{"compound": "Er₀.₆Si₀.₄O₁.₇ in contact with GaN", "method": "r²SCAN", "remark": "a learned potential made the glass", "insulator density [g/cm³]": 6.204, "insulator's optical permittivity": 3.076}
{"compound": "Sc₀.₆B₀.₄O₁.₅ in contact with GaN", "method": "r²SCAN", "remark": "a learned potential made the glass", "insulator density [g/cm³]": 2.777, "insulator's optical permittivity": 3.118}
{"compound": "Y₀.₇Nb₀.₃O₁.₈ in contact with In₂AsP", "method": "r²SCAN", "remark": "a learned potential made the glass; this method failed its lab check", "insulator density [g/cm³]": 4.905, "insulator's optical permittivity": 4.041}
{"compound": "Er₂Si₂O₇ in contact with 4H-SiC", "method": "r²SCAN", "remark": "a learned potential made the glass", "insulator density [g/cm³]": 5.603, "insulator's optical permittivity": 2.961}